First-principles data

Task: estimate the HSE result for monoclinic manganese metagermanate (C2/c).
Answer: theoretical min. direct gap 2.85 eV

Task: estimate the r²SCAN result for monoclinic Ir2Al8Ge (C2/m).
Answer: theoretical band-gap energy (incl. SOC) 0.00 eV

Task: estimate the r²SCAN result for YbCuSb (P63/mmc).
Answer: Sb quadrupolar coupling magnitude 96.4 MHz and max. NQR freq. (Sb) 28.9 MHz

Q: What does r²SCAN+rVV10 give for P63/mmc magnesium(0001) on top of Pm-3m ZrRu(110), coincidence cell 2?
A: The ideal work of separation (W_sep) is 2.45 J/m², the closest atomic contact across the interface is 2.63 Å and the contact potential difference is -0.392 eV.

Q: What does r²SCAN give for monoclinic Zr5NbN6 (C2/m)?
A: The T_vis of a 10 nm film is 51 %, the width of the photon-energy range with hyperbolic dispersion is 0.00 eV and the average interband ε₂ between 800 and 2500 nm is 64.

Task: estimate the HSE06 + spin-orbit coupling result for Y4MgSe7 (Cm).
Answer: Seebeck coefficient S of the undoped material at 600 K -35 μV K⁻¹ and Seebeck coefficient S of the undoped material at 900 K -55 μV K⁻¹

Task: estimate the r²SCAN result for triclinic Cu2Ti5S10 (P-1).
Answer: plasma energy 2.37 eV, rms Fermi velocity ⟨v_F²⟩^(1/2) 2.86 ×10⁵ m/s, λ × ρ0 27.0 ×10⁻¹⁶ Ω m², minimum plasma frequency 1.55 eV, largest principal value of ωp 2.81 eV and product of resistivity and electron mean free path along the most favourable axis 19.6 ×10⁻¹⁶ Ω m²

Task: estimate the r²SCAN result for Mg2CoCr3S8 (R-3m).
Answer: magnetic moment 0.00 μB/atom

Task: estimate the r²SCAN+rVV10 result for NaScSn2Cl8 (P2/m).
Answer: mean Bader effective charge QB of Na 0.89 e, mean Bader effective charge QB of Sc 2.02 e, mean Bader effective charge QB of Sn 1.37 e and mean Bader effective charge QB of Cl -0.71 e

Task: estimate the Eliashberg theory (on r²SCAN's linear response, with PBEsol's spin-orbit correction) result for rhombohedral SrTaN2 (R-3m).
Answer: clean-limit coherence length (r2SCAN, with any SOC correction) 28 nm, λep⟨(ħω)²⟩ in r²SCAN, including any correction for spin–orbit coupling 1232 meV² and logarithmic average phonon frequency ω_log 18.4 meV

Task: estimate the r²SCAN result for orthorhombic Sc3SbP (Pmmn).
Answer: electron occupation of the 3d subshell per scandium atom 1.9, normalized first moment of the occupied Sc 3d projected density of states about EF -2.01 eV, electron occupation of the 5s subshell per antimony atom 1.6, normalized first moment of the occupied Sb 5s projected density of states about EF -9.90 eV, electron occupation of the 5p subshell per antimony atom 4.0 and normalized first moment of the occupied Sb 5p projected density of states about EF -3.09 eV

Task: estimate the r²SCAN result for Cr3RhAs4 (P2/m).
Answer: elastic constant C11 177 GPa, elastic constant C12 80.5 GPa, elastic constant C13 85.4 GPa, elastic constant C22 184 GPa, elastic constant C23 81.9 GPa and elastic constant C33 174 GPa

Q: What does r²SCAN give for LaInSn6 (P4/mmm)?
A: The K0 is 54 GPa.

Task: estimate the r²SCAN result for cotunnite-type strontium hydride (evaluated at temperature T = 300 K).
Answer: cubic-to-harmonic force ratio in percent at classical thermal displacements 20, percentage contribution of four-phonon processes to the scattering of heat-carrying phonons 8 and coherence contribution to lattice thermal conductivity in percent 2

Q: What does r²SCAN give for cubic KNa2P (Fm-3m)?
A: The theoretical band gap is 1.69 eV.

Task: estimate the r²SCAN result for Rb2PbSi2O7 (C2/c).
Answer: volume 14.4 Å³ per atom

Q: What does r²SCAN give for orthorhombic ScNbC (Pmmn)?
A: The scandium 3d density of states at the Fermi energy per eV per scandium atom is 0.30, the niobium 4d density of states at the Fermi energy per eV per niobium atom is 0.49 and the carbon 2p density of states at the Fermi energy per eV per carbon atom is 0.069.

Q: What does r²SCAN give for cubic TmNiBi (F-43m)?
A: The volume is 21.5 Å³ per atom.

Q: What does r²SCAN give for tetragonal Ni4RhCu4 (I4/mmm)?
A: The electric field gradient Vzz at Cu is -0.49 ×10²¹ V/m², the asymmetry parameter η of the Cu EFG tensor is 0.28, the Cu quadrupolar coupling magnitude is 2.61 MHz and the max. NQR freq. (Cu) is 1.32 MHz.

Q: What does r²SCAN with HSE06 band edges give for P substituting for O in cubic dysprosium oxide (Ia-3) (in the growth limit that most favours this defect) (remark: further charges may be stable)?
A: The formation energy (EF = Eg/2) is 2.77 eV.

Q: What does r²SCAN give for tetragonal ErAu4 (I4/m)?
A: The nearest-neighbour Au–Au distance is 2.97 Å and the Er–Au nearest-neighbor distance is 2.98 Å.

Q: What does r²SCAN give for the nickel monosilicide/gallium antimonide (110) interface?
A: The interface energy is 0.99 J/m².

Task: estimate the AK13 result for Mo substituting for W (site 1 of 2) in rhombohedral Mn3WO6 (R-3) (1 in every 4 substituted) (remark: not the ground state).
Answer: total spin magnetic moment of the cell 60 Bohr magnetons, largest single-site spin moment (m_max) 4.582 Bohr magnetons and median optical transition energy 3.615 eV

Q: What does r²SCAN give for cubic MgHfPdAu (F-43m)?
A: The Im ε_inter at ħω = 3 eV is 7.8 and the Im ε_inter at ħω = 5 eV is 7.9.

Q: What does r²SCAN give for YSc2PtGa3Ge2 (Amm2)?
A: The average atomic basin volume of yttrium from Bader analysis is 15.3 Å³, the average atomic basin volume of scandium from Bader analysis is 11.9 Å³, the average atomic basin volume of platinum from Bader analysis is 24.6 Å³, the average atomic basin volume of gallium from Bader analysis is 16.8 Å³ and the average atomic basin volume of germanium from Bader analysis is 25.3 Å³.

Q: What does r²SCAN give for orthorhombic SrPt2In4 (Pnma)?
A: The average atomic basin volume of strontium from Bader analysis is 18.3 Å³, the average atomic basin volume of platinum from Bader analysis is 26.7 Å³ and the average atomic basin volume of indium from Bader analysis is 21.2 Å³.

Q: What does r²SCAN+U give for the (01-1) surface plane of triclinic MoO(SO4) (P-1) (terminated by S over O, from the bulk band edges)?
A: The surface ionization potential (IP) is 5.99 eV.

Q: What does PBE0 give for Al on Sc's site next to a vacancy of O in cubic Sc2O3 (Ia-3)?
A: The binding energy of the complex ((Al_Sc-v_O)^{2+} from Al_Sc^{0} + v_O^{2+}, positive means attraction) is 0.61 eV, the binding energy of the complex ((Al_Sc-v_O)^{1+} from Al_Sc^{0} + v_O^{1+}, positive means attraction) is 0.25 eV, the binding energy of the complex ((Al_Sc-v_O)^{0} from Al_Sc^{0} + v_O^{0}, positive means attraction) is 0.07 eV and the binding energy of the complex ((Al_Sc-v_O)^{1-} from Al_Sc^{0} + v_O^{1-}, positive means attraction) is 0.06 eV.

Q: What does r²SCAN give for orthorhombic Ce2HfTiN5 (Cmc21)?
A: The Ti–N nearest-neighbor distance is 1.91 Å, the Hf–N nearest-neighbor distance is 2.15 Å and the Ce–N nearest-neighbor distance is 2.31 Å.

Task: estimate the derived from displacements and Berry phases for the dielectric response (r²SCAN) result for orthorhombic BaGd2O4 (Pnma).
Answer: average frequency ω_avg of the polar lattice vibrations 191 cm-1

Q: What does r²SCAN+rVV10 give for palladium(111) deposited on calcium molybdate (001)?
A: The vertical distance across the interface is 1.83 Å.

Task: estimate the r²SCAN+D3(BJ) result for trigonal CuZnInO3 (P3m1).
Answer: volume 11.1 Å³ per atom